Computed values

rhombohedral Cu2Mo2Te5 (R-3, No. 148) / r²SCAN+rVV10 / unit cell volume (hexagonal axes, 81 atoms) 2157 Å³
tetragonal Pt6PbAl (P4/mmm, No. 123) / r2SCAN meta-GGA / unit cell volume (Z = 1) 128.0 Å³ / volume per atom 16.00 Å³
cubic Fr2YAgI6 (Fm-3m, No. 225) / r²SCAN+rVV10 / cell volume V (Z = 4) 1724 Å³ / volume per atom 43.11 Å³
trigonal B6P2AsSb3 (P3m1, No. 156) / DFT (PBEsol) / unit cell volume (12 atoms) 179.8 Å³